Computed values

crystal & space group & theory & remark & a [Å] & c-axis lattice parameter [Å] \\
\hline
tetragonal CrRu$_{5}$Si$_{4}$ & P4/mmm, tetragonal & DFT-r2SCAN & not the ground state & 2.913 & 14.81 \\
hexagonal FeH$_{3}$Na & P6$_{3}$/mmc, hexagonal & DFT-r2SCAN & - & 5.079 & 4.542 \\